First-principles data

TlAlO2 [Fd-3m] by r2SCAN with spin–orbit coupling → valence spin splitting 0.00 meV, valence spin splitting coefficient α 0.00 eV Å, conduction spin splitting 0.00 meV, conduction spin splitting coefficient α 0.00 eV Å
triclinic C₂₄H₁₆Cu₂FeI₄N₈ [P-1, #2] by r2SCAN with spin–orbit coupling → valence spin splitting 0.00 meV, valence spin splitting coefficient α 0.00 eV Å, conduction spin splitting 0.00 meV, conduction spin splitting coefficient α 0.00 eV Å
orthorhombic elemental sulfur (S) [Fddd, #70] by r2SCAN with spin–orbit coupling → valence spin splitting 0.00 meV, valence spin splitting coefficient α 0.00 eV Å, conduction spin splitting 0.00 meV, conduction spin splitting coefficient α 0.00 eV Å
TlNbH2Cl8 [P-1] by r2SCAN with spin–orbit coupling → valence spin splitting 0.00 meV, valence spin splitting coefficient α 0.00 eV Å, conduction spin splitting 0.00 meV, conduction spin splitting coefficient α 0.00 eV Å
monoclinic Ag₃F₇Pd [Cm, #8] by r2SCAN with spin–orbit coupling → valence spin splitting 7 meV, conduction spin splitting 0.00 meV, conduction spin splitting coefficient α 0.06 eV Å
Na2Ni(NH3)2(NH2)4 [I4/m] by r2SCAN with spin–orbit coupling → valence spin splitting 0.00 meV, valence spin splitting coefficient α 0.00 eV Å, conduction spin splitting 0.00 meV, conduction spin splitting coefficient α 0.00 eV Å
LiAgGeO3 [Pnma] by r2SCAN with spin–orbit coupling → valence spin splitting 0.00 meV, valence spin splitting coefficient α 0.00 eV Å, conduction spin splitting 0.00 meV, conduction spin splitting coefficient α 0.00 eV Å
rhombohedral F₃O₄PSn₃ [R3, #146] by r2SCAN with spin–orbit coupling → valence spin splitting 2 meV, conduction spin splitting 52 meV
monoclinic tin difluoride (SnF₂) [Cc, #9] by r2SCAN with spin–orbit coupling → valence spin splitting 1 meV, valence spin splitting coefficient α 0.07 eV Å, conduction spin splitting 3 meV, conduction spin splitting coefficient α 0.17 eV Å
orthorhombic P₂S₆Ti [Fdd2, #43] by r2SCAN with spin–orbit coupling → valence spin splitting 5 meV, conduction spin splitting 10 meV
Na4AgF5 [Immm] by r2SCAN with spin–orbit coupling → valence spin splitting 0.00 meV, valence spin splitting coefficient α 0.00 eV Å, conduction spin splitting 0.00 meV, conduction spin splitting coefficient α 0.00 eV Å
tetragonal MgSe₄SnTl₂ [I-42m, #121] by r2SCAN with spin–orbit coupling → valence spin splitting 0.00 meV, conduction spin splitting 0.00 meV, conduction spin splitting coefficient α 0.16 eV Å
orthorhombic zirconium(IV) oxide (ZrO₂) [Pnma, #62] by r2SCAN with spin–orbit coupling → valence spin splitting 0.00 meV, valence spin splitting coefficient α 0.00 eV Å, conduction spin splitting 0.00 meV, conduction spin splitting coefficient α 0.00 eV Å
triclinic GeS₃Tl₂ [P-1, #2] by r2SCAN with spin–orbit coupling → valence spin splitting 0.00 meV, valence spin splitting coefficient α 0.00 eV Å, conduction spin splitting 0.00 meV, conduction spin splitting coefficient α 0.00 eV Å
trigonal N₂STh₂ [P-3m1, #164] by r2SCAN with spin–orbit coupling → valence spin splitting 0.00 meV, valence spin splitting coefficient α 0.00 eV Å, conduction spin splitting 0.00 meV, conduction spin splitting coefficient α 0.00 eV Å
monoclinic Ag₆F₄O [Cc, #9] by r2SCAN with spin–orbit coupling → valence spin splitting 45 meV, valence spin splitting coefficient α 0.20 eV Å, conduction spin splitting 11 meV, conduction spin splitting coefficient α 0.27 eV Å
rhombohedral Cl₆FrI [R-3m, #166] by r2SCAN with spin–orbit coupling → valence spin splitting 0.00 meV, valence spin splitting coefficient α 0.00 eV Å, conduction spin splitting 0.00 meV, conduction spin splitting coefficient α 0.00 eV Å
monoclinic Br₆GaRb₂Tl₃ [C2/m, #12] by r2SCAN with spin–orbit coupling → valence spin splitting 0.00 meV, valence spin splitting coefficient α 0.00 eV Å, conduction spin splitting 0.00 meV, conduction spin splitting coefficient α 0.00 eV Å
Mg4(CN2)N2 [Pnma] by r2SCAN with spin–orbit coupling → valence spin splitting 0.00 meV, valence spin splitting coefficient α 0.00 eV Å, conduction spin splitting 0.00 meV, conduction spin splitting coefficient α 0.00 eV Å
La2S3 [P21/m] by r2SCAN with spin–orbit coupling → valence spin splitting 0.00 meV, valence spin splitting coefficient α 0.00 eV Å, conduction spin splitting 0.00 meV, conduction spin splitting coefficient α 0.00 eV Å
monoclinic Cl₄HgSn [C2/c, #15] by r2SCAN with spin–orbit coupling → valence spin splitting 0.00 meV, valence spin splitting coefficient α 0.00 eV Å, conduction spin splitting 0.00 meV, conduction spin splitting coefficient α 0.00 eV Å
BaSbO2I [Cmcm] by r2SCAN with spin–orbit coupling → valence spin splitting 0.00 meV, valence spin splitting coefficient α 0.00 eV Å, conduction spin splitting 0.00 meV, conduction spin splitting coefficient α 0.00 eV Å
orthorhombic BaLu₂S₄ [Pnma, #62] by r2SCAN with spin–orbit coupling → valence spin splitting 0.00 meV, valence spin splitting coefficient α 0.00 eV Å, conduction spin splitting 0.00 meV, conduction spin splitting coefficient α 0.00 eV Å
monoclinic strontium metaborate (SrB₂O₄) [P2₁/c, #14] by r2SCAN with spin–orbit coupling → valence spin splitting 0.00 meV, valence spin splitting coefficient α 0.00 eV Å, conduction spin splitting 0.00 meV, conduction spin splitting coefficient α 0.00 eV Å